orthorhombic SrMgO2 (Pnma) by MACE-MPA-0 (machine-learned potential) → conventional cell volume (Z = 4) 228.7 Å³
tetragonal Cs2AgPbBr5Cl (I4mm) by PBEsol → conventional cell volume (Z = 2) 672.1 Å³
hexagonal Hg3AsS4Br (P63mc) by RPBE (remark: it relaxed far from the starting structure) → conventional cell volume (18 atoms) 671.9 Å³
ZrTaIr2 (Pm) by PBEsol → conventional cell volume (4 atoms) 67.78 Å³
Cu2CdSiTeS3 (Cm) by r2SCAN+rVV10 → conventional cell volume 333.0 Å³, number of atoms in the cell 16
monoclinic lutetium hafnate (Lu2Hf2O7) (C2/m) by r2SCAN → conventional cell volume (Z = 2) 343.2 Å³
rhombohedral lead scandium antimonate (Pb2ScSbO6) (R3) by r2SCAN → conventional cell volume (hexagonal axes, Z = 3) 403.5 Å³, volume per atom 13.45 Å³
rhombohedral Ti4IrNi3 (R-3m) by PBEsol → conventional cell volume (hexagonal axes, 24 atoms) 323.8 Å³
triclinic V2Ni8Pd (P-1) by r2SCAN → conventional cell volume 123.4 Å³, number of atoms in the cell 11, volume per atom 11.22 Å³
rhombohedral In2SeS (R3m) by PBE+D3(BJ) → conventional cell volume (hexagonal axes) 333.1 Å³, number of formula units Z 3
trigonal W4S3Se5 (P3m1) by rev-vdW-DF2 → conventional cell volume 234.3 Å³, number of formula units Z 1
Ti2CN (P-3m1) by SevenNet-0 (machine-learned potential) → conventional cell volume 118.6 Å³, number of atoms in the cell 12, volume per atom 9.880 Å³
hexagonal LaRhP (P63/mmc) by WC → conventional cell volume 120.8 Å³, number of formula units Z 2
HfZrTi2S8 (Pmm2) by PBEsol → conventional cell volume 252.8 Å³, number of formula units Z 1
YC (C2/m) by r2SCAN → conventional cell volume 157.8 Å³, number of formula units Z 4
tetragonal TaTiSi (I4/mmm) by r2SCAN → conventional cell volume (Z = 4) 186.5 Å³